BaSrZr2O6 (space group Amm2) / SevenNet-0 (machine-learned potential) / unit cell volume (20 atoms): 302.5 Å³
AlCd<sub>3</sub>Ba<sub>2</sub> (space group #26) / r2SCAN+rVV10 / unit cell volume: 362.3 Å³ / number of formula units Z: 2
TaLuO<sub>4</sub> (space group #12) / r2SCAN meta-GGA / unit cell volume (24 atoms): 356.4 Å³ / volume per atom: 14.85 Å³
PtPdCo<sub>6</sub> (space group #51) / r2SCAN meta-GGA / unit cell volume (Z = 2): 191.2 Å³ / volume per atom: 11.95 Å³
ordered GeTe<sub>0.75</sub>Se<sub>0.25</sub> (space group #160) / r2SCAN+rVV10 / unit cell volume (hexagonal axes): 633.6 Å³ / number of atoms in the cell: 24
In4Al3N2As5 (space group R3m) / GGA-PBEsol / unit cell volume (hexagonal axes, Z = 3): 920.4 Å³
PtTaS<sub>4</sub> (space group #12) / rev-vdW-DF2 / unit cell volume (12 atoms): 234.9 Å³
Sn<sub>5</sub>Co<sub>2</sub>La<sub>4</sub> (space group #12) / HSE06 hybrid DFT / unit cell volume (22 atoms): 568.7 Å³
ZrMnRh2 (space group P4/mmm) / GGA-PBEsol / unit cell volume (Z = 1): 60.68 Å³ / volume per atom: 15.17 Å³
Al4Sb3As (space group Amm2) / GGA-PBE / unit cell volume: 456.2 Å³ / number of formula units Z: 2
Pb3Se4 (space group Pbam) / GGA-PBEsol / unit cell volume: 392.7 Å³ / number of atoms in the cell: 14
4H-SnS<sub>2</sub> (space group #186) / PBE+D3(BJ) / unit cell volume: 135.8 Å³ / number of atoms in the cell: 6
Pd (space group R-3m) / r2SCAN+rVV10 / unit cell volume (hexagonal axes, 9 atoms): 132.8 Å³
B11 TiAu (space group P4/nmm) / r2SCAN meta-GGA / unit cell volume: 67.32 Å³ / number of formula units Z: 2 / volume per atom: 16.83 Å³
TiO<sub>2</sub> (space group #227) / MACE-MPA-0 (machine-learned potential) / unit cell volume (24 atoms): 596.9 Å³ / volume per atom: 24.87 Å³
K<sub>2</sub>Na<sub>2</sub>HCl<sub>3</sub> (space group #139) / GGA-PBEsol / unit cell volume: 400.6 Å³ / number of formula units Z: 2
CdCN<sub>2</sub> (space group #166) / DFT-LDA / unit cell volume (hexagonal axes, 12 atoms): 152.1 Å³
AlGeSe (space group #166) / r2SCAN+D4 / unit cell volume (hexagonal axes): 437.6 Å³ / number of formula units Z: 6 / volume per atom: 24.31 Å³
Al<sub>6</sub>NbTi (space group #12) / GGA-PBE / unit cell volume: 255.4 Å³ / number of formula units Z: 2
GaAl4P3As2 (space group R3m) / GGA-PBEsol / unit cell volume (hexagonal axes): 640.3 Å³ / number of formula units Z: 3
ordered BeSe<sub>0.5</sub>Te<sub>0.5</sub> (space group #122) / MACE-MPA-0+D3(BJ) (machine-learned potential) / unit cell volume (16 atoms): 312.2 Å³ / volume per atom: 19.51 Å³
Y<sub>3</sub>Se<sub>2</sub>SF<sub>3</sub> (space group #155) / GGA-PBEsol / unit cell volume (hexagonal axes, 27 atoms): 467.1 Å³
In6IrO12 (space group R-3) / r2SCAN meta-GGA / unit cell volume (hexagonal axes, 57 atoms): 698.2 Å³ / volume per atom: 12.25 Å³
ZnTe (space group F-43m) / DFT-LDA / unit cell volume: 216.9 Å³ / number of atoms in the cell: 8